{"compound": "SrNi3", "space_group": "Pmmn", "method": "r2SCAN meta-GGA", "formation enthalpy [eV/atom]": 0.00}
{"compound": "calcium silver antimonide (Ca5Ag2Sb)", "space_group": "I4/mcm", "method": "r2SCAN meta-GGA", "formation enthalpy [eV/atom]": -0.54}
{"compound": "Sc2Ti3Co2 intermetallic", "space_group": "C2/m", "method": "r2SCAN meta-GGA", "formation enthalpy [eV/atom]": -0.13}
{"compound": "LiMn3 intermetallic", "space_group": "Fm-3m", "method": "r2SCAN meta-GGA", "formation enthalpy [eV/atom]": 0.08}
{"compound": "PbSnSeS", "space_group": "C2/m", "method": "rSCAN", "remark": "doubtful: it includes the strain energy of another functional's geometry", "formation enthalpy [eV/atom]": -0.53}
{"compound": "ScWF6", "space_group": "Fm-3m", "method": "optB88-vdW", "formation enthalpy [eV/atom]": -3.03}
{"compound": "Sb3AsO6", "space_group": "R-3m", "method": "r²SCAN+rVV10", "formation enthalpy [eV/atom]": -1.41}
{"compound": "barium lanthanum scandium oxide (BaLa2Sc2O7)", "space_group": "I4/mmm", "method": "r2SCAN meta-GGA", "formation enthalpy [eV/atom]": -3.67}
{"compound": "LaAg2In2 intermetallic", "space_group": "I4/mmm", "method": "DFT-LDA", "remark": "doubtful: it includes the strain energy of another functional's geometry", "formation enthalpy [eV/atom]": -0.31}
{"compound": "thallium titanium chloride (Tl2TiCl6)", "space_group": "Fm-3m", "experiment": "formation enthalpy = -1330 kJ/mol", "method": "r²SCAN+rVV10", "formation enthalpy [eV/atom]": -1.68}
{"compound": "silver copper selenide (Ag3Cu2Se4)", "space_group": "P-1", "method": "r2SCAN meta-GGA", "formation enthalpy [eV/atom]": -0.08}
{"compound": "Fe2Co2Ga", "space_group": "R-3m", "method": "DFT-LDA", "formation enthalpy [eV/atom]": -0.15}
{"compound": "Mg6PdAu", "space_group": "I4/mmm", "method": "r2SCAN meta-GGA", "formation enthalpy [eV/atom]": -0.36}
{"compound": "Fe7Co3Al10", "space_group": "P2/m", "method": "r2SCAN meta-GGA", "formation enthalpy [eV/atom]": -0.29}
{"compound": "BSb3N", "space_group": "P321", "method": "r2SCAN meta-GGA", "formation enthalpy [eV/atom]": -0.47}
{"compound": "MgBe3SeTe3", "space_group": "Amm2", "method": "MACE-MPA-0 (machine-learned potential)", "formation enthalpy [eV/atom]": -0.46}
{"compound": "TaWMo intermetallic", "space_group": "Fmm2", "method": "r2SCAN meta-GGA", "formation enthalpy [eV/atom]": -0.08}
{"compound": "cerium chromium germanide (CeCrGe3)", "space_group": "P63/mmc", "method": "r2SCAN meta-GGA", "formation enthalpy [eV/atom]": -0.46}
{"compound": "strontium zirconium nitride (Sr4ZrN4)", "space_group": "P-1", "method": "HSE06 hybrid DFT", "formation enthalpy [eV/atom]": -0.94}
{"compound": "K16Si7CSe8S16", "space_group": "Cm", "method": "r²SCAN+rVV10", "formation enthalpy [eV/atom]": -1.15}
{"compound": "CaY12Ni6 intermetallic", "space_group": "Im-3", "method": "r2SCAN meta-GGA", "formation enthalpy [eV/atom]": -0.19}
{"compound": "ScTa2Sn4 intermetallic", "space_group": "I4/mmm", "method": "MS-PBEl", "remark": "doubtful: it includes the strain energy of another functional's geometry", "formation enthalpy [eV/atom]": 0.01}
{"compound": "Bi2Te2O5(TeO3)2", "space_group": "P21/c", "method": "r2SCAN meta-GGA", "formation enthalpy [eV/atom]": -1.17}
{"compound": "Ti6Al7 intermetallic", "space_group": "R-3m", "method": "r2SCAN meta-GGA", "formation enthalpy [eV/atom]": -0.41}